DFT results

When Co2GaSbTa2 (I-42d) is calculated with HSE06 hybrid DFT, the electronic permittivity is 18.0, the refractive index is 4.24, the birefringence is 0.005, the reflectance below the gap is 0.383 and the electronic polarisability is 19.8 Å³ per formula unit. We ran r2SCAN meta-GGA on PbSc (Cmcm) and found that its lowest optical phonon at the zone centre (negative if imaginary) is 39.04 cm⁻¹. We ran r2SCAN meta-GGA on GaIn2Sr8 (C2/m) and found that its plasma frequency is 1.28 eV, its rms Fermi velocity is 3.11 ×10⁵ m/s, its resistivity times mean free path is 101 ×10⁻¹⁶ Ω m², its lowest plasma frequency is 0.89 eV, its highest plasma frequency is 1.58 eV and its resistivity times mean free path along best axis is 69.2 ×10⁻¹⁶ Ω m². We ran r2SCAN meta-GGA on HNTi2 (P3m1) and found that its volume is 9.6 Å³ per atom.